DFT results

When ZnInGeAs<sub>3</sub> in Cm is calculated with r2SCAN + SOC (remark: The undoped crystal's own electrons and holes change the coefficient by 10 μV/K or more up to 10¹⁹ per cm³ at 300 K, up to 10¹⁹ at 600 K and up to 10²⁰ at 900 K, and the second set's often at heavier doping and lower temperature too. Those values, of which some even have their sign reversed, hang on the gap, and on giving electrons and holes the same relaxation time. r2SCAN usually makes a gap too narrow. HSE06 gives these bands a gap of 0.25 eV), the intrinsic σ/τ along the most conductive axis at room temperature is 0.97 ×10¹⁸ per Ω m s, the intrinsic σ/τ along the most conductive axis at 600 K is 3.7 ×10¹⁸ per Ω m s, the intrinsic σ/τ along the most conductive axis at 900 K is 8.6 ×10¹⁸ per Ω m s, the σ/τ (no doping, second principal direction, T = 300 K) is 0.38 ×10¹⁸ per Ω m s, the σ/τ (no doping, second principal direction, T = 600 K) is 1.5 ×10¹⁸ per Ω m s and the σ/τ (no doping, second principal direction, T = 900 K) is 3.5 ×10¹⁸ per Ω m s.
We ran HSE06 + SOC on AuSbO3 in C2/m and found that its intrinsic σ/τ along the most conductive axis at room temperature is 0.00029 ×10¹⁸ per Ω m s, its intrinsic σ/τ along the most conductive axis at 600 K is 0.059 ×10¹⁸ per Ω m s, its intrinsic σ/τ along the most conductive axis at 900 K is 0.44 ×10¹⁸ per Ω m s, its σ/τ (no doping, second principal direction, T = 300 K) is 0.00022 ×10¹⁸ per Ω m s, its σ/τ (no doping, second principal direction, T = 600 K) is 0.045 ×10¹⁸ per Ω m s and its σ/τ (no doping, second principal direction, T = 900 K) is 0.34 ×10¹⁸ per Ω m s.
When Sn3As2S6 in P-3 is calculated with r2SCAN + SOC (remark: The undoped crystal's own electrons and holes change the coefficient by 10 μV/K or more up to 10¹⁸ per cm³ at 600 K and up to 10¹⁹ at 900 K, and the second set's often at heavier doping and lower temperature too. Those values hang on the gap, and on giving electrons and holes the same relaxation time. r2SCAN usually makes a gap too narrow. HSE06 gives these bands a gap of 0.76 eV), the undoped conductivity σ divided by scattering time τ at room temperature is 0.00029 ×10¹⁸ per Ω m s, the undoped conductivity σ divided by scattering time τ at 600 K is 0.086 ×10¹⁸ per Ω m s and the undoped conductivity σ divided by scattering time τ at 900 K is 0.68 ×10¹⁸ per Ω m s.
We ran HSE06 + SOC on BaCu<sub>2</sub>P<sub>4</sub> in Fddd and found that its undoped conductivity σ divided by scattering time τ at room temperature is 13 ×10¹⁸ per Ω m s, its undoped conductivity σ divided by scattering time τ at 600 K is 15 ×10¹⁸ per Ω m s and its undoped conductivity σ divided by scattering time τ at 900 K is 18 ×10¹⁸ per Ω m s.
We ran HSE06 + SOC on ordered CdTe<sub>0.5</sub>S<sub>0.5</sub> in I-42d and found that its conductivity-to-relaxation-time ratio (undoped, a direction, 900 K) is 0.00035 ×10¹⁸ per Ω m s and its undoped electrical conductivity over relaxation time along the c axis at 900 K is 0.00037 ×10¹⁸ per Ω m s.
We ran r2SCAN + SOC on SmBi<sub>2</sub>O<sub>4</sub>Cl in P4/mmm and found that its undoped conductivity σ divided by scattering time τ at 900 K is 0.00036 ×10¹⁸ per Ω m s.
When MgZrN<sub>2</sub> in I4<sub>1</sub>/amd is calculated with r2SCAN + SOC (remark: The undoped crystal's own electrons and holes change the coefficient by 10 μV/K or more up to 10¹⁸ per cm³ at 900 K, and the second set's often at heavier doping and lower temperature too. Those values hang on the gap, and on giving electrons and holes the same relaxation time. r2SCAN usually makes a gap too narrow. HSE06 gives these bands a gap of 1.57 eV), the conductivity-to-relaxation-time ratio (undoped, a direction, 600 K) is 0.00049 ×10¹⁸ per Ω m s, the conductivity-to-relaxation-time ratio (undoped, a direction, 900 K) is 0.024 ×10¹⁸ per Ω m s, the undoped electrical conductivity over relaxation time along the c axis at 600 K is 0.00013 ×10¹⁸ per Ω m s and the undoped electrical conductivity over relaxation time along the c axis at 900 K is 0.0064 ×10¹⁸ per Ω m s.
We ran HSE06 + SOC on BaAg<sub>2</sub>SiSe<sub>4</sub> in I-42m and found that its undoped conductivity σ divided by scattering time τ at 600 K is 1.9e-05 ×10¹⁸ per Ω m s and its undoped conductivity σ divided by scattering time τ at 900 K is 0.0017 ×10¹⁸ per Ω m s.
When La<sub>3</sub>SnO<sub>6</sub> in Cmc2<sub>1</sub> is calculated with r2SCAN + SOC (remark: The undoped crystal's own electrons and holes change the coefficient by 10 μV/K or more up to 10²⁰ per cm³ at 300 K, up to 10²⁰ at 600 K and up to 10²¹ at 900 K, and the second set's often at heavier doping and lower temperature too. Those values, of which some even have their sign reversed, hang on the overlap, and on giving electrons and holes the same relaxation time. r2SCAN can close a real gap. HSE06 gives these bands no gap), the conductivity-to-relaxation-time ratio (undoped, a direction, 300 K) is 0.73 ×10¹⁸ per Ω m s, the conductivity-to-relaxation-time ratio (undoped, a direction, 600 K) is 0.43 ×10¹⁸ per Ω m s, the conductivity-to-relaxation-time ratio (undoped, a direction, 900 K) is 0.32 ×10¹⁸ per Ω m s, the conductivity-to-relaxation-time ratio (undoped, b direction, 300 K) is 1.5 ×10¹⁸ per Ω m s, the conductivity-to-relaxation-time ratio (undoped, b direction, 600 K) is 0.95 ×10¹⁸ per Ω m s and the conductivity-to-relaxation-time ratio (undoped, b direction, 900 K) is 0.71 ×10¹⁸ per Ω m s.
When KMo<sub>3</sub>Se<sub>3</sub> in P6<sub>3</sub>/m is calculated with HSE06 + SOC, the conductivity-to-relaxation-time ratio (undoped, a direction, 300 K) is 0.054 ×10¹⁸ per Ω m s, the conductivity-to-relaxation-time ratio (undoped, a direction, 600 K) is 0.050 ×10¹⁸ per Ω m s, the conductivity-to-relaxation-time ratio (undoped, a direction, 900 K) is 0.057 ×10¹⁸ per Ω m s, the undoped electrical conductivity over relaxation time along the c axis at room temperature is 190 ×10¹⁸ per Ω m s, the undoped electrical conductivity over relaxation time along the c axis at 600 K is 230 ×10¹⁸ per Ω m s and the undoped electrical conductivity over relaxation time along the c axis at 900 K is 230 ×10¹⁸ per Ω m s.
When AgO in I4<sub>1</sub>/a is calculated with HSE06 + SOC, the conductivity-to-relaxation-time ratio (undoped, a direction, 600 K) is 0.0020 ×10¹⁸ per Ω m s, the conductivity-to-relaxation-time ratio (undoped, a direction, 900 K) is 0.064 ×10¹⁸ per Ω m s, the undoped electrical conductivity over relaxation time along the c axis at 600 K is 0.0052 ×10¹⁸ per Ω m s and the undoped electrical conductivity over relaxation time along the c axis at 900 K is 0.16 ×10¹⁸ per Ω m s.
We ran r2SCAN + SOC on ScRhSi<sub>2</sub> in Pnma (remark: The undoped crystal's own electrons and holes change the coefficient by 10 μV/K or more up to 10²¹ per cm³ at 300 K, up to 10²¹ at 600 K and up to 10²¹ at 900 K, and the second set's often at heavier doping and lower temperature too. Those values hang on the overlap, and on giving electrons and holes the same relaxation time. HSE06 gives these bands no gap) and found that its undoped electrical conductivity over relaxation time along the c axis at room temperature is 30 ×10¹⁸ per Ω m s, its undoped electrical conductivity over relaxation time along the c axis at 600 K is 30 ×10¹⁸ per Ω m s and its undoped electrical conductivity over relaxation time along the c axis at 900 K is 30 ×10¹⁸ per Ω m s.
When YbZn<sub>2</sub>Sb<sub>2</sub> in P-3m1 is calculated with r2SCAN + SOC (remark: The undoped crystal's own electrons and holes change the coefficient by 10 μV/K or more up to 10²¹ per cm³ at 300 K, up to 10²¹ at 600 K and up to 10²¹ at 900 K, and the second set's often at heavier doping and lower temperature too. Those values, of which some even have their sign reversed, hang on the overlap, and on giving electrons and holes the same relaxation time. r2SCAN can close a real gap), the undoped conductivity σ divided by scattering time τ at room temperature is 71 ×10¹⁸ per Ω m s, the undoped conductivity σ divided by scattering time τ at 600 K is 110 ×10¹⁸ per Ω m s and the undoped conductivity σ divided by scattering time τ at 900 K is 140 ×10¹⁸ per Ω m s.
When AgSn<sub>2</sub>TeS<sub>3</sub> in R-3m is calculated with r2SCAN + SOC (remark: The undoped crystal's own electrons and holes change the coefficient by 10 μV/K or more up to 10¹⁹ per cm³ at 300 K, up to 10²⁰ at 600 K and up to 10²¹ at 900 K, and the second set's often at heavier doping and lower temperature too. Those values, of which some even have their sign reversed, hang on the gap, and on giving electrons and holes the same relaxation time. r2SCAN usually makes a gap too narrow. HSE06 gives these bands a gap of 0.49 eV), the undoped conductivity σ divided by scattering time τ at room temperature is 0.23 ×10¹⁸ per Ω m s, the undoped conductivity σ divided by scattering time τ at 600 K is 2.7 ×10¹⁸ per Ω m s and the undoped conductivity σ divided by scattering time τ at 900 K is 7.1 ×10¹⁸ per Ω m s.
When In5S5Br in Pmn21 is calculated with HSE06 + SOC, the undoped conductivity σ divided by scattering time τ at 900 K is 0.00015 ×10¹⁸ per Ω m s.
We ran HSE06 + SOC on Ag<sub>2</sub>BeSnSe<sub>4</sub> in I-42m and found that its undoped conductivity σ divided by scattering time τ at 600 K is 0.0058 ×10¹⁸ per Ω m s and its undoped conductivity σ divided by scattering time τ at 900 K is 0.10 ×10¹⁸ per Ω m s.
We ran HSE06 + SOC on Ag2CuAsS4 in I-4 and found that its conductivity-to-relaxation-time ratio (undoped, a direction, 900 K) is 0.0020 ×10¹⁸ per Ω m s and its undoped electrical conductivity over relaxation time along the c axis at 900 K is 0.0019 ×10¹⁸ per Ω m s.
We ran HSE06 + SOC on SrAl<sub>2</sub>Ge<sub>2</sub> in P-3m1 and found that its conductivity-to-relaxation-time ratio (undoped, a direction, 300 K) is 7.5 ×10¹⁸ per Ω m s, its conductivity-to-relaxation-time ratio (undoped, a direction, 600 K) is 13 ×10¹⁸ per Ω m s, its conductivity-to-relaxation-time ratio (undoped, a direction, 900 K) is 20 ×10¹⁸ per Ω m s, its undoped electrical conductivity over relaxation time along the c axis at room temperature is 2.3 ×10¹⁸ per Ω m s, its undoped electrical conductivity over relaxation time along the c axis at 600 K is 4.1 ×10¹⁸ per Ω m s and its undoped electrical conductivity over relaxation time along the c axis at 900 K is 6.6 ×10¹⁸ per Ω m s.
When HgIn2S4 in Fd-3m is calculated with HSE06 + SOC, the undoped conductivity σ divided by scattering time τ at 900 K is 0.0025 ×10¹⁸ per Ω m s.
We ran r2SCAN + SOC on K4PdP2S8 in P-1 and found that its intrinsic σ/τ along the most conductive axis at 900 K is 7.1e-05 ×10¹⁸ per Ω m s, its σ/τ (no doping, second principal direction, T = 900 K) is 4e-05 ×10¹⁸ per Ω m s and its undoped electrical conductivity normalised by relaxation time τ (third principal axis, 900 K) is 2.8e-05 ×10¹⁸ per Ω m s.
When Y<sub>3</sub>NTe<sub>3</sub> in P2<sub>1</sub>/c is calculated with r2SCAN + SOC, the intrinsic σ/τ along the most conductive axis at 900 K is 0.0029 ×10¹⁸ per Ω m s, the σ/τ (no doping, second principal direction, T = 900 K) is 0.0018 ×10¹⁸ per Ω m s and the undoped electrical conductivity normalised by relaxation time τ (third principal axis, 900 K) is 0.0013 ×10¹⁸ per Ω m s.
When Ta<sub>2</sub>NiS<sub>5</sub> in Cmcm is calculated with r2SCAN + SOC (remark: The undoped crystal's own electrons and holes change the coefficient by 10 μV/K or more up to 10²⁰ per cm³ at 300 K, up to 10²⁰ at 600 K and up to 10²¹ at 900 K, and the second set's often at heavier doping and lower temperature too. Those values, of which some even have their sign reversed, hang on the gap, and on giving electrons and holes the same relaxation time. r2SCAN usually makes a gap too narrow. HSE06 gives these bands a gap of 0.46 eV), the undoped electrical conductivity over relaxation time along the c axis at room temperature is 2.3 ×10¹⁸ per Ω m s, the undoped electrical conductivity over relaxation time along the c axis at 600 K is 5.1 ×10¹⁸ per Ω m s and the undoped electrical conductivity over relaxation time along the c axis at 900 K is 7.1 ×10¹⁸ per Ω m s.
When NbSe2Br2 in P-1 is calculated with HSE06 + SOC, the undoped conductivity σ divided by scattering time τ at 900 K is 0.00012 ×10¹⁸ per Ω m s.
We ran HSE06 + SOC on Sr<sub>2</sub>AlSiP in P2<sub>1</sub>/m and found that its intrinsic σ/τ along the most conductive axis at 600 K is 0.016 ×10¹⁸ per Ω m s, its intrinsic σ/τ along the most conductive axis at 900 K is 0.31 ×10¹⁸ per Ω m s, its σ/τ (no doping, second principal direction, T = 600 K) is 0.0043 ×10¹⁸ per Ω m s, its σ/τ (no doping, second principal direction, T = 900 K) is 0.073 ×10¹⁸ per Ω m s, its undoped electrical conductivity normalised by relaxation time τ (third principal axis, 600 K) is 0.0022 ×10¹⁸ per Ω m s and its undoped electrical conductivity normalised by relaxation time τ (third principal axis, 900 K) is 0.039 ×10¹⁸ per Ω m s.